Computed values

Calculations on triclinic C₁₀H₁₈O₄Sn₂ (space group P1̄) with r²SCAN+rVV10 yield a me* of 37.00 m0. Calculations on LaCo2AsN (space group Cmcm) with r2SCAN meta-GGA yield a n(As 4s) per atom summed over filled states of 1.5, a centroid of the occupied As 4s PDOS (EF = 0) of -12.19 eV, a n(As 4p) per atom summed over filled states of 3.7, a centroid of the occupied As 4p PDOS (EF = 0) of -4.50 eV, a n(N 2p) per atom summed over filled states of 4.0 and a centroid of the occupied N 2p PDOS (EF = 0) of -4.00 eV. Calculations on tetragonal LiGdCr₂O₈ (lithium gadolinium chromium oxide) (space group I4̄m2) with r2SCAN meta-GGA yield an opposite-spin valence band edge below the VBM of 0.01 eV and a CBM offset between the two spin channels of 0.08 eV. With r2SCAN meta-GGA, we obtain for the 189Os Mössbauer spectrum of monoclinic CsOsC₃O₃Cl₃ (space group P2₁/c) an Os isomer shift relative to a ¹⁸⁹Ir source of -0.04 mm/s.